| formula | space group | theory | refractive index n (λ → ∞) | electronic contribution to the dielectric constant | refractive index at 589 nm | optical birefringence (λ → ∞) | 589 nm birefringence | direct absorption onset at α = 1 μm⁻¹ [eV] |
|---|---|---|---|---|---|---|---|---|
| FrAsS3 | Immm | r2SCAN+rVV10 shifted to the HSE06 gap | 2.11 | 4.44 | 2.23 | 0.198 | 0.232 | 2.76 |